DFT results

When electrons in MgAl2Cl8 (space group C2/c) is calculated with r2SCAN with spin–orbit coupling, the thermoelectric power at 600 K and a carrier density of 1e+18 cm⁻³ is -488 uV/K, the thermoelectric power at 600 K and a carrier density of 1e+19 cm⁻³ is -292 uV/K and the thermoelectric power at 600 K and a carrier density of 1e+20 cm⁻³ is -121 uV/K.
When holes in Pd2In2O7 (space group Fd-3m) is calculated with r2SCAN with spin–orbit coupling, the thermoelectric power at 600 K and a carrier density of 1e+18 cm⁻³ is 798 uV/K, the thermoelectric power at 600 K and a carrier density of 1e+19 cm⁻³ is 600 uV/K, the thermoelectric power at 600 K and a carrier density of 1e+20 cm⁻³ is 403 uV/K and the thermoelectric power at 600 K and a carrier density of 1e+21 cm⁻³ is 218 uV/K.
We ran r2SCAN with spin–orbit coupling on holes in CuMg2GaS4 (space group I-42m) and found that its thermoelectric power at 600 K and a carrier density of 1e+18 cm⁻³ is 849 uV/K, its thermoelectric power at 600 K and a carrier density of 1e+19 cm⁻³ is 651 uV/K, its thermoelectric power at 600 K and a carrier density of 1e+20 cm⁻³ is 453 uV/K and its thermoelectric power at 600 K and a carrier density of 1e+21 cm⁻³ is 260 uV/K.
We ran r2SCAN with spin–orbit coupling on electrons in lithium indium phosphate (space group R-3) and found that its thermoelectric power at 600 K and a carrier density of 1e+18 cm⁻³ is -511 uV/K, its thermoelectric power at 600 K and a carrier density of 1e+19 cm⁻³ is -315 uV/K and its thermoelectric power at 600 K and a carrier density of 1e+20 cm⁻³ is -137 uV/K.
When holes in Bi2Cu2O2SeS (space group P4mm) is calculated with HSE06 with spin–orbit coupling, the thermoelectric power at 600 K and a carrier density of 1e+18 cm⁻³ is 714 uV/K, the thermoelectric power at 600 K and a carrier density of 1e+19 cm⁻³ is 520 uV/K, the thermoelectric power at 600 K and a carrier density of 1e+20 cm⁻³ is 326 uV/K and the thermoelectric power at 600 K and a carrier density of 1e+21 cm⁻³ is 154 uV/K.
We ran HSE06 on electrons in RbTmS2 (space group R-3m) and found that its thermoelectric power at 600 K and a carrier density of 1e+18 cm⁻³ is -615 uV/K, its thermoelectric power at 600 K and a carrier density of 1e+19 cm⁻³ is -417 uV/K, its thermoelectric power at 600 K and a carrier density of 1e+20 cm⁻³ is -226 uV/K and its thermoelectric power at 600 K and a carrier density of 1e+21 cm⁻³ is -77 uV/K.
We ran r2SCAN with spin–orbit coupling on electrons in LaAlO3 (space group I4/mcm) and found that its thermoelectric power at 600 K and a carrier density of 1e+18 cm⁻³ is -513 uV/K, its thermoelectric power at 600 K and a carrier density of 1e+19 cm⁻³ is -317 uV/K, its thermoelectric power at 600 K and a carrier density of 1e+20 cm⁻³ is -139 uV/K and its thermoelectric power at 600 K and a carrier density of 1e+21 cm⁻³ is -45 uV/K.
We ran HSE06 with spin–orbit coupling on electrons in C10H12O14Y2 (space group P-1) (remark: The electrons are so heavy that they may hop rather than move in bands, which the calculation assumes) and found that its thermoelectric power at 600 K and a carrier density of 1e+18 cm⁻³ is -748 uV/K, its thermoelectric power at 600 K and a carrier density of 1e+19 cm⁻³ is -550 uV/K, its thermoelectric power at 600 K and a carrier density of 1e+20 cm⁻³ is -350 uV/K and its thermoelectric power at 600 K and a carrier density of 1e+21 cm⁻³ is -136 uV/K.
When holes in NaDyS2 (space group R-3m) is calculated with HSE06, the thermoelectric power at 600 K and a carrier density of 1e+18 cm⁻³ is 711 uV/K, the thermoelectric power at 600 K and a carrier density of 1e+19 cm⁻³ is 513 uV/K, the thermoelectric power at 600 K and a carrier density of 1e+20 cm⁻³ is 320 uV/K and the thermoelectric power at 600 K and a carrier density of 1e+21 cm⁻³ is 147 uV/K.
When holes in Cu2CdGeSe2S2 (space group Fmm2) is calculated with r2SCAN with spin–orbit coupling (remark: The undoped crystal's own electrons and holes change the coefficient by 10 μV/K or more up to 10¹⁸ per cm³ at 600 K and up to 10¹⁹ at 900 K, and the second set's often at heavier doping and lower temperature too. Those values, of which some even have their sign reversed, hang on the gap, and on giving electrons and holes the same relaxation time. r2SCAN usually makes a gap too narrow. HSE06 gives these bands a gap of 1.19 eV), the thermoelectric power at 600 K and a carrier density of 1e+18 cm⁻³ is 358 uV/K, the thermoelectric power at 600 K and a carrier density of 1e+19 cm⁻³ is 491 uV/K, the thermoelectric power at 600 K and a carrier density of 1e+20 cm⁻³ is 304 uV/K and the thermoelectric power at 600 K and a carrier density of 1e+21 cm⁻³ is 139 uV/K.
We ran HSE06 with spin–orbit coupling on holes in CsAu2F7 (space group C2/c) (remark: The holes are so heavy that they may hop rather than move in bands, which the calculation assumes) and found that its thermoelectric power at 600 K and a carrier density of 1e+18 cm⁻³ is 773 uV/K, its thermoelectric power at 600 K and a carrier density of 1e+19 cm⁻³ is 575 uV/K, its thermoelectric power at 600 K and a carrier density of 1e+20 cm⁻³ is 377 uV/K and its thermoelectric power at 600 K and a carrier density of 1e+21 cm⁻³ is 180 uV/K.
We ran r2SCAN with spin–orbit coupling on electrons in ScAlO3 perovskite (space group Pnma) and found that its thermoelectric power at 600 K and a carrier density of 1e+18 cm⁻³ is -799 uV/K, its thermoelectric power at 600 K and a carrier density of 1e+19 cm⁻³ is -600 uV/K, its thermoelectric power at 600 K and a carrier density of 1e+20 cm⁻³ is -402 uV/K and its thermoelectric power at 600 K and a carrier density of 1e+21 cm⁻³ is -207 uV/K.
When electrons in BaYCuS3 (space group Cmcm) is calculated with r2SCAN with spin–orbit coupling, the thermoelectric power at 600 K and a carrier density of 1e+18 cm⁻³ is -531 uV/K, the thermoelectric power at 600 K and a carrier density of 1e+19 cm⁻³ is -334 uV/K, the thermoelectric power at 600 K and a carrier density of 1e+20 cm⁻³ is -153 uV/K and the thermoelectric power at 600 K and a carrier density of 1e+21 cm⁻³ is -42 uV/K.
We ran HSE06 with spin–orbit coupling on holes in PZT 75/25 (space group Cm) and found that its thermoelectric power at 600 K and a carrier density of 1e+18 cm⁻³ is 657 uV/K, its thermoelectric power at 600 K and a carrier density of 1e+19 cm⁻³ is 459 uV/K, its thermoelectric power at 600 K and a carrier density of 1e+20 cm⁻³ is 267 uV/K and its thermoelectric power at 600 K and a carrier density of 1e+21 cm⁻³ is 112 uV/K.
When electrons in BaCa2Sb2 (space group P-3m1) is calculated with HSE06 with spin–orbit coupling, the thermoelectric power at 600 K and a carrier density of 1e+18 cm⁻³ is -613 uV/K, the thermoelectric power at 600 K and a carrier density of 1e+19 cm⁻³ is -415 uV/K, the thermoelectric power at 600 K and a carrier density of 1e+20 cm⁻³ is -223 uV/K and the thermoelectric power at 600 K and a carrier density of 1e+21 cm⁻³ is -71 uV/K.
When electrons in MgAuO2 (space group Cmmm) is calculated with r2SCAN with spin–orbit coupling (remark: The undoped crystal's own electrons and holes change the coefficient by 10 μV/K or more up to 10²¹ per cm³ at 300 K, up to 10²¹ at 600 K and up to 10²¹ at 900 K, and the second set's often at heavier doping and lower temperature too. Those values, of which some even have their sign reversed, hang on the overlap, and on giving electrons and holes the same relaxation time. r2SCAN can close a real gap. HSE06 gives these bands a gap of 0.37 eV), the thermoelectric power at 600 K and a carrier density of 1e+18 cm⁻³ is 1 uV/K, the thermoelectric power at 600 K and a carrier density of 1e+19 cm⁻³ is 0 uV/K, the thermoelectric power at 600 K and a carrier density of 1e+20 cm⁻³ is -7 uV/K and the thermoelectric power at 600 K and a carrier density of 1e+21 cm⁻³ is -48 uV/K.
When holes in BaGe2As2 (space group P42mc) is calculated with HSE06 with spin–orbit coupling, the thermoelectric power at 600 K and a carrier density of 1e+18 cm⁻³ is 418 uV/K, the thermoelectric power at 600 K and a carrier density of 1e+19 cm⁻³ is 229 uV/K and the thermoelectric power at 600 K and a carrier density of 1e+20 cm⁻³ is 85 uV/K.
We ran HSE06 with spin–orbit coupling on electrons in monoclinic barium bismuthate (space group C2/m) and found that its thermoelectric power at 600 K and a carrier density of 1e+18 cm⁻³ is -435 uV/K, its thermoelectric power at 600 K and a carrier density of 1e+19 cm⁻³ is -279 uV/K and its thermoelectric power at 600 K and a carrier density of 1e+20 cm⁻³ is -130 uV/K.
When holes in enargite-type Cu3SbS4 is calculated with r2SCAN with spin–orbit coupling (remark: The undoped crystal's own electrons and holes change the coefficient by 10 μV/K or more up to 10²⁰ per cm³ at 300 K, up to 10²⁰ at 600 K and up to 10²¹ at 900 K, and the second set's often at heavier doping and lower temperature too. Those values, of which some even have their sign reversed, hang on the gap, and on giving electrons and holes the same relaxation time. r2SCAN usually makes a gap too narrow. HSE06 gives these bands a gap of 0.49 eV), the thermoelectric power at 600 K and a carrier density of 1e+18 cm⁻³ is -44 uV/K, the thermoelectric power at 600 K and a carrier density of 1e+19 cm⁻³ is -33 uV/K, the thermoelectric power at 600 K and a carrier density of 1e+20 cm⁻³ is 70 uV/K and the thermoelectric power at 600 K and a carrier density of 1e+21 cm⁻³ is 114 uV/K.
We ran r2SCAN with spin–orbit coupling on holes in BiInS2 (space group C2/c) (remark: The undoped crystal's own electrons and holes change the coefficient by 10 μV/K or more up to 10²¹ per cm³ at 300 K, up to 10²¹ at 600 K and up to 10²¹ at 900 K, and the second set's often at heavier doping and lower temperature too. Those values, of which some even have their sign reversed, hang on the overlap, and on giving electrons and holes the same relaxation time. r2SCAN can close a real gap. HSE06 gives these bands no gap) and found that its thermoelectric power at 600 K and a carrier density of 1e+18 cm⁻³ is -3 uV/K, its thermoelectric power at 600 K and a carrier density of 1e+19 cm⁻³ is -3 uV/K and its thermoelectric power at 600 K and a carrier density of 1e+20 cm⁻³ is -3 uV/K.
When electrons in AgAlGeS4 (space group I-4) is calculated with r2SCAN with spin–orbit coupling, the thermoelectric power at 600 K and a carrier density of 1e+18 cm⁻³ is -750 uV/K, the thermoelectric power at 600 K and a carrier density of 1e+19 cm⁻³ is -552 uV/K, the thermoelectric power at 600 K and a carrier density of 1e+20 cm⁻³ is -354 uV/K and the thermoelectric power at 600 K and a carrier density of 1e+21 cm⁻³ is -163 uV/K.
We ran r2SCAN with spin–orbit coupling on electrons in Ca3Al2Ge2 (space group Immm) (remark: The undoped crystal's own electrons and holes change the coefficient by 10 μV/K or more up to 10²¹ per cm³ at 300 K, up to 10²¹ at 600 K and up to 10²¹ at 900 K, and the second set's often at heavier doping and lower temperature too. Those values, of which some even have their sign reversed, hang on the overlap, and on giving electrons and holes the same relaxation time. r2SCAN can close a real gap. HSE06 gives these bands no gap) and found that its thermoelectric power at 600 K and a carrier density of 1e+18 cm⁻³ is -2 uV/K, its thermoelectric power at 600 K and a carrier density of 1e+19 cm⁻³ is -2 uV/K and its thermoelectric power at 600 K and a carrier density of 1e+20 cm⁻³ is -1 uV/K.
We ran HSE06 with spin–orbit coupling on electrons in GeSi7O16 (space group P3121) and found that its thermoelectric power at 600 K and a carrier density of 1e+18 cm⁻³ is -503 uV/K, its thermoelectric power at 600 K and a carrier density of 1e+19 cm⁻³ is -308 uV/K and its thermoelectric power at 600 K and a carrier density of 1e+20 cm⁻³ is -135 uV/K.
We ran r2SCAN with spin–orbit coupling on electrons in Ba2AuAs (space group Fm-3m) (remark: The undoped crystal's own electrons and holes change the coefficient by 10 μV/K or more up to 10¹⁹ per cm³ at 900 K, and the second set's often at heavier doping and lower temperature too. Those values hang on the gap, and on giving electrons and holes the same relaxation time. r2SCAN usually makes a gap too narrow. HSE06 gives these bands a gap of 0.86 eV) and found that its thermoelectric power at 600 K and a carrier density of 1e+18 cm⁻³ is -556 uV/K, its thermoelectric power at 600 K and a carrier density of 1e+19 cm⁻³ is -363 uV/K, its thermoelectric power at 600 K and a carrier density of 1e+20 cm⁻³ is -178 uV/K and its thermoelectric power at 600 K and a carrier density of 1e+21 cm⁻³ is -59 uV/K.
We ran HSE06 with spin–orbit coupling on holes in rubidium metaborate (space group R-3c) (remark: The holes are so heavy that they may hop rather than move in bands, which the calculation assumes) and found that its thermoelectric power at 600 K and a carrier density of 1e+18 cm⁻³ is 795 uV/K, its thermoelectric power at 600 K and a carrier density of 1e+19 cm⁻³ is 597 uV/K, its thermoelectric power at 600 K and a carrier density of 1e+20 cm⁻³ is 398 uV/K and its thermoelectric power at 600 K and a carrier density of 1e+21 cm⁻³ is 199 uV/K.
We ran r2SCAN with spin–orbit coupling on holes in BaTaSe3 (space group P63/mmc) (remark: The undoped crystal's own electrons and holes change the coefficient by 10 μV/K or more up to 10²¹ per cm³ at 300 K, up to 10²¹ at 600 K and up to 10²¹ at 900 K, and the second set's often at heavier doping and lower temperature too. Those values, of which some even have their sign reversed, hang on the overlap, and on giving electrons and holes the same relaxation time. r2SCAN can close a real gap) and found that its thermoelectric power at 600 K and a carrier density of 1e+18 cm⁻³ is 4 uV/K, its thermoelectric power at 600 K and a carrier density of 1e+19 cm⁻³ is 4 uV/K, its thermoelectric power at 600 K and a carrier density of 1e+20 cm⁻³ is 3 uV/K and its thermoelectric power at 600 K and a carrier density of 1e+21 cm⁻³ is -4 uV/K.
We ran r2SCAN with spin–orbit coupling on holes in vanadyl arsenate (space group Pnma) and found that its thermoelectric power at 600 K and a carrier density of 1e+18 cm⁻³ is 786 uV/K, its thermoelectric power at 600 K and a carrier density of 1e+19 cm⁻³ is 587 uV/K, its thermoelectric power at 600 K and a carrier density of 1e+20 cm⁻³ is 389 uV/K and its thermoelectric power at 600 K and a carrier density of 1e+21 cm⁻³ is 192 uV/K.
We ran r2SCAN with spin–orbit coupling on electrons in Sn3TeS8 (space group R-3m) (remark: The undoped crystal's own electrons and holes change the coefficient by 10 μV/K or more up to 10¹⁸ per cm³ at 600 K and up to 10¹⁹ at 900 K, and the second set's often at heavier doping and lower temperature too. Those values hang on the gap, and on giving electrons and holes the same relaxation time. r2SCAN usually makes a gap too narrow. HSE06 gives these bands a gap of 0.96 eV) and found that its thermoelectric power at 600 K and a carrier density of 1e+18 cm⁻³ is -385 uV/K, its thermoelectric power at 600 K and a carrier density of 1e+19 cm⁻³ is -342 uV/K, its thermoelectric power at 600 K and a carrier density of 1e+20 cm⁻³ is -161 uV/K and its thermoelectric power at 600 K and a carrier density of 1e+21 cm⁻³ is -48 uV/K.
When electrons in Hf2FePdSb2 (space group I-42d) is calculated with HSE06 with spin–orbit coupling, the thermoelectric power at 600 K and a carrier density of 1e+18 cm⁻³ is -628 uV/K, the thermoelectric power at 600 K and a carrier density of 1e+19 cm⁻³ is -430 uV/K, the thermoelectric power at 600 K and a carrier density of 1e+20 cm⁻³ is -241 uV/K and the thermoelectric power at 600 K and a carrier density of 1e+21 cm⁻³ is -105 uV/K.
We ran HSE06 with spin–orbit coupling on electrons in BaCa2In6O12 (space group P-6) and found that its thermoelectric power at 600 K and a carrier density of 1e+18 cm⁻³ is -418 uV/K, its thermoelectric power at 600 K and a carrier density of 1e+19 cm⁻³ is -227 uV/K and its thermoelectric power at 600 K and a carrier density of 1e+20 cm⁻³ is -77 uV/K.
We ran HSE06 with spin–orbit coupling on electrons in LaAl3(BO3)4 (space group R32) and found that its thermoelectric power at 600 K and a carrier density of 1e+18 cm⁻³ is -711 uV/K, its thermoelectric power at 600 K and a carrier density of 1e+19 cm⁻³ is -513 uV/K, its thermoelectric power at 600 K and a carrier density of 1e+20 cm⁻³ is -316 uV/K and its thermoelectric power at 600 K and a carrier density of 1e+21 cm⁻³ is -131 uV/K.
We ran r2SCAN with spin–orbit coupling on holes in silver thioarsenate (space group P-43n) (remark: The undoped crystal's own electrons and holes change the coefficient by 10 μV/K or more up to 10¹⁸ per cm³ at 600 K and up to 10¹⁹ at 900 K, and the second set's often at heavier doping and lower temperature too. Those values, of which some even have their sign reversed, hang on the gap, and on giving electrons and holes the same relaxation time. r2SCAN usually makes a gap too narrow. HSE06 gives these bands a gap of 1.38 eV) and found that its thermoelectric power at 600 K and a carrier density of 1e+18 cm⁻³ is 686 uV/K, its thermoelectric power at 600 K and a carrier density of 1e+19 cm⁻³ is 539 uV/K, its thermoelectric power at 600 K and a carrier density of 1e+20 cm⁻³ is 342 uV/K and its thermoelectric power at 600 K and a carrier density of 1e+21 cm⁻³ is 151 uV/K.